Task: estimate the r2SCAN meta-GGA result for CdPbTe2 (R-3m, no. 166).
Answer: volume of the conventional unit cell (hexagonal axes) 376.8 Å³ and number of atoms in the cell 12

Task: estimate the HSE06 hybrid DFT result for PdTi3O7 (P21/m).
Answer: volume of the conventional unit cell 299.0 Å³ and number of atoms in the cell 22

Q: What does DFT (PBEsol) give for ZnPo (P63mc, no. 186)?
A: The volume of the conventional unit cell is 124.1 Å³ and the number of atoms in the cell is 4.

Task: estimate the DFT (PBEsol) result for InZnPS (R3m, no. 160).
Answer: volume of the conventional unit cell (hexagonal axes, Z = 3) 270.4 Å³